First-principles data

1. Ga2 O7 Si2 (space group P21/c, No. 14), V_O, Wyck. 4e, frac. coords [0.3, 0.51, 0.15]: r²SCAN with HSE06 band edges (remark: further charges may be stable) zero phonon line (hole capture at charge 0) 3.00 eV, relaxation energy (hole capture at charge 0) 2.30 eV, mean phonon energy (hole capture at charge 0) 37 meV, lower bound on the Huang Rhys factor (hole capture at charge 0) 63.0, classical barrier to nonradiative capture (hole capture at charge 0) 0.05 eV
2. La1 Sb1 Se1 Y1 (space group P2/m, No. 10): PET-OMat-S (machine-learned potential) transverse speed of sound in a polycrystal 2.277 km/s, elastic Debye temperature 244.7 K
3. Ba1 In1 Pd1 Si2 (space group I4mm, No. 107): DFT-HSE06 volume 22.3 Å³/atom
4. Rb6NpO6 (space group R-3): r²SCAN shifted to the HSE06 gap refractive index at long wavelengths 1.74, electronic permittivity 3.03, refractive index at 589 nm 1.77, birefringence at long wavelengths 0.001, birefringence at 589 nm 0.001, Abbe number 33
5. Ag1 Ga1 O4 Zn2 (space group I-42m, No. 121): DFT-r2SCAN largest Pockels coefficient 12.3 pm/V, largest n3r 135 pm/V, largest n3r over the permittivity along the field 13.6 pm/V
6. FePdPt2 (space group P4/mmm): DFT-r2SCAN density of states within about 0.2 eV of the Fermi level 0.651 states/eV per atom, largest spin moment on one atom 3.570 μB
7. ordered Sn1.5Si1.5Pb (space group Amm2, No. 38): DFT-r2SCAN longest distance from Sn to its first shell of neighbours 2.915 Å
8. Ag2 Al6 Co1 Ru1 (space group P3m1, No. 156), (10-10)-plane biaxial strain: -3.6%: DFT-r2SCAN lattice constant c 9.991 Å, density 5.891 g/cm³, mean distance to the nearest neighbour 2.430 Å, shortest distance from Al to its first shell of neighbours 2.375 Å, longest distance from Al to its first shell of neighbours 2.856 Å, strain normal to the (10-10) plane 3.033 %
9. O5 Ti1 W1 (space group P21/c, No. 14): r²SCAN+U electronic permittivity 5.85, lowest optical vibration at Γ 54 cm⁻¹, highest vibration at Γ, with the longitudinal shift 995 cm⁻¹, lowest polar vibration 101 cm⁻¹, static birefringence 2.22
10. Cs2 F12 Sc1 V3 (space group R-3m, No. 166): r²SCAN+U field gradient Vzz (Cs) -0.42 ×10²¹ V/m², field gradient's asymmetry (Cs) 0.00, quadrupole coupling size (Cs) 0.034 MHz, highest NQR line (Cs) 0.007 MHz, field gradient Vzz (Sc) 0.83 ×10²¹ V/m², field gradient's asymmetry (Sc) 0.00
11. Ge1 In1 La3 (space group Fmmm, No. 69): DFT-r2SCAN volume 30.0 Å³/atom
12. AgSO4·H2O (space group P-1, No. 2): DFT-r2SCAN computed least direct gap 0.83 eV
13. LaTe3 (lanthanum tritelluride) (space group Cmcm, No. 63): r²SCAN+SOC (remark: The undoped crystal's own electrons and holes change the coefficient by 10 μV/K or more up to 10²¹ per cm³ at 300 K, up to 10²¹ at 600 K and up to 10²¹ at 900 K, and the second set's often at heavier doping and lower temperature too. Those values, of which some even have their sign reversed, hang on the overlap, and on giving electrons and holes the same relaxation time. r2SCAN can close a real gap. HSE06 gives these bands no gap) undoped conductivity over relaxation time (300 K) 650 ×10¹⁸ per Ω m s, undoped conductivity over relaxation time (600 K) 650 ×10¹⁸ per Ω m s, undoped conductivity over relaxation time (900 K) 650 ×10¹⁸ per Ω m s
14. Pd3Au3Al2 (space group P-62m): DFT-r2SCAN nearest neighbours (Pd–Al) 2.60 Å, nearest neighbours (Au–Al) 2.70 Å
15. In3 Mg2 Mn1 S8 (space group C2/m, No. 12): DFT-r2SCAN rms displacement at 298 K (In, a) 0.111 Å, rms displacement at 298 K (In, b) 0.100 Å, rms displacement at 298 K (In, c) 0.104 Å, rms displacement at 298 K (S, a) 0.100 Å, rms displacement at 298 K (S, b) 0.096 Å, rms displacement at 298 K (S, c) 0.095 Å
16. SiGe(110) contacted by Sc3In: r²SCAN with HSE06 band edges (remark: this method failed its lab check) electron barrier 0.31 eV, hole barrier 0.72 eV
17. HfOS (space group P213), interstitial S: DFT-HSE06 transition level above valence band (+2/0) 0.71 eV, transition level below conduction band (+2/0) 3.30 eV, transition level above valence band (0/-2) 3.10 eV, transition level below conduction band (0/-2) 0.91 eV
18. Ag4 F10 Te1 (space group I4/m, No. 87): DFT-r2SCAN mean spins with what they induce (Ag) 0.50 μB
19. MnFe2Pt (space group I4/mmm): DFT-r2SCAN states at Fermi level with spin-orbit coupling 0.62 per eV per atom, cohesive energy with spin-orbit coupling 4.62 eV/atom
20. As1 Cl12 In1 Rb4 (space group P4/mmm, No. 123): r²SCAN+rVV10 mean Bader basin volume (Rb) 26.9 Å³, mean Bader basin volume (In) 13.3 Å³, mean Bader basin volume (As) 9.7 Å³, mean Bader basin volume (Cl) 29.8 Å³
21. YNi4Au3O12 (space group Im-3): r²SCAN+U interband ε2 (0.5 eV) 14, interband ε2 (0.75 eV) 16, interband ε2 (1 eV) 9.1, interband ε2 (1.25 eV) 6.9, interband ε2 (1.5 eV) 4.9, interband ε2 (2 eV) 2.5
22. Br4 Cl2 Cs2 Th1 (space group C2/m, No. 12): DFT-HSE06 computed least direct gap 5.42 eV, computed band gap with spin-orbit coupling 5.32 eV, computed least direct gap with spin-orbit coupling 5.34 eV
23. Ag7 Sn1 (space group Fm-3m, No. 225): DFT-r2SCAN (remark: metallic, and in good metals electrons carry most of the heat) bulk over shear modulus 3.50, longitudinal sound speed 3.63 km/s, transverse sound speed 1.65 km/s, mean sound speed 1.86 km/s, Debye temperature 212 K, minimum lattice thermal conductivity 0.56 W/(m K)
24. murdochite-type Ni6MnO8 (space group Fm-3m, No. 225): Boltzmann equation in r²SCAN+U (remark: without scattering by spins) ratio of the best direction's lattice thermal conductivity to the worst's at 300 K by the Boltzmann equation in r2SCAN+U 1.00, lattice thermal conductivity in r2SCAN+U at 300 K in the worst direction 16.7 W/(m K), mean lattice thermal conductivity at 300 K by the Boltzmann equation in r2SCAN+U 16.74 W/(m K)
25. hexagonal YGaO3 (space group P63cm, No. 185): GW (G₀W₀@r²SCAN) computed least direct gap 5.36 eV, quasiparticle weight at valence top 0.78, quasiparticle weight at conduction bottom 0.84, computed band gap with spin-orbit coupling 5.36 eV, computed least direct gap with spin-orbit coupling 5.36 eV
26. Cd1 In1 P1 Se1 (space group R3m, No. 160), H_i: DFT-HSE06 transition level above valence band (+1/0) 1.35 eV, transition level below conduction band (+1/0) 0.01 eV
27. melt-quenched amorphous La40O60, Au_i, mean across sites: DFT-HSE06 (remark: this method failed its lab check; a learned potential made the glass) transition level above valence band (+3/+2) 1.67 eV, transition level below conduction band (+3/+2) 3.07 eV, transition level above valence band (+2/+1) 1.05 eV, transition level below conduction band (+2/+1) 3.68 eV, transition level above valence band (+1/0) 3.46 eV, transition level below conduction band (+1/0) 1.27 eV
28. Ac2 Br1 Ni2 (space group R-3m, No. 166): r²SCAN+rVV10 interband ε2 (0.5 eV) 38, interband ε2 (0.75 eV) 17, interband ε2 (1 eV) 16, interband ε2 (1.25 eV) 21, interband ε2 (1.5 eV) 18, interband ε2 (2 eV) 11
29. Ru7 W1 (space group P-6m2, No. 187): DFT-r2SCAN reflectance (450 nm) 67 %, reflectance (550 nm) 69 %, reflectance (633 nm) 68 %, reflectance (650 nm) 68 %
30. Al1 Hf1 Zr1 (space group Amm2, No. 38), 1:1 superlattice: DFT-r2SCAN density 8.090 g/cm³, mean distance to the nearest neighbour 2.967 Å, lattice constant a 4.970 Å, lattice constant b 3.198 Å, lattice constant c 15.33 Å, mean distance from Hf to its 12 nearest neighbours 3.069 Å
31. Cl8 Pb1 Rb3 Tl3 (space group R-3m, No. 166): r²SCAN+rVV10 mean electron effective mass 0.58 m_e
32. Ni3Pt5P3 (space group I41md): DFT-r2SCAN density 13.47 g/cm³, energy above competing phases 63 meV/atom, cohesive energy 5.17 eV/atom, states at Fermi level 0.47 per eV per atom